Calculated properties

DFT-r2SCAN gives Ti3V3Ga2 [No. 25] a net magnetic moment μ of 0.0 Bohr magnetons per atom.
DFT-r2SCAN gives Na4Ag2SbP [No. 38] a conduction-band effective mass along a of 0.15 mₑ, an electron mass parallel to the c-axis of 0.69 mₑ and an electron effective mass along [010] of 0.82 mₑ.
r2SCAN+rVV10 shifted to the HSE06 gap predicts that C10H16CdN6NiO2 [C2/c] has a zero-frequency electronic refractive index of 1.62, an electronic contribution to the dielectric constant of 2.62, an index of refraction n for 589 nm light of 1.64, a static electronic birefringence of 0.089, a birefringence (λ = 589 nm) of 0.095 and an Abbe value of 43.
DFT-r2SCAN gives ScPdSi2 [No. 63] a 3d-projected electron count per Sc site in the occupied bands of 1.9, a band center ε_3d − EF of occupied Sc states of -2.09 eV, a 4d-projected electron count per Pd site in the occupied bands of 9.2, a band center ε_4d − EF of occupied Pd states of -4.49 eV, a 3p-projected electron count per Si site in the occupied bands of 3.0 and a band center ε_3p − EF of occupied Si states of -4.03 eV.
PET-OMat-S (machine-learned potential) gives Ca4Zn4As3PH4 [No. 8] a bulk modulus B0 of 54 GPa.
DFT-HSE06 gives Ba3Ti3O8 [No. 12] a net magnetic moment μ of 0.0 Bohr magnetons per atom.
DFT-HSE06 predicts that F on O's site in ZrMo2O8 [C2/m] (site 4i at 0.39 0 0.63) (remark: further charges may be stable) has a (+/0) donor level above the valence band of 3.56 eV and a (+/0) donor level below the conduction band of 0.86 eV.
DFT-r2SCAN gives Rb3K2AtO6 [No. 12] a me* (DOS) of 0.72 mₑ, an effective density of states in the conduction band at 300 K of 1.5e+19 per cm³, an energy of the next conduction band above the lowest one of 3.45 eV, a hole eff. mass of 9.8 mₑ, a hole density-of-states effective mass of 22 mₑ and an effective DOS Nv (T = 300 K) of 2.6e+21 per cm³.
r2SCAN shifted to the HSE06 gap gives Ag2MgF4 [No. 65] a refractive index at 589 nm for light polarized along a of 1.59, an index of refraction for b-polarized light (589 nm) of 1.55 and a refractive index at 589 nm for light polarized along c of 1.61.
DFT-r2SCAN gives L21-Ni2TiAl a high-energy cut-off of the phonon spectrum of 44 meV.
r2SCAN + SOC predicts that KNaScF5 [No. 15] has a valence-band spin-splitting energy of 0.00 meV, an α (VB spin splitting) of 0.00 eV Å, a CB spin splitting of 0.00 meV and a spin-splitting coefficient αCB of 0.00 eV Å.
r2SCAN+rVV10 gives Pm-3n W(110) on P2/c Lu2WO6(001) (remark: this method failed a lab check: work of separation) a work of separation per unit area of 3.33 J/m^2.
r2SCAN+U predicts that CsCrF6 [No. 166] has a net magnetic moment μ of 0.1 Bohr magnetons per atom.
DFT-HSE06 predicts that CsReBr4 [No. 61] has a maximum absolute local magnetic moment on Re (atomic-sphere integration) of 0.78 μ_B.
DFT-r2SCAN gives KBaCu2Ti2S6 [No. 38] a density ρ of 4.06 g/cc, a signed distance to the hull of all other phases (positive above) of 47 meV per atom, a cohesive energy per atom of 4.58 eV per atom and a N(EF) of 0.37 per eV per atom.
r2SCAN shifted to the HSE06 gap predicts that Al4CON2 [No. 121] has a refractive index for 589 nm light polarised normal to the c axis of 2.17 and a refractive index at 589 nm for light polarized along c of 2.16.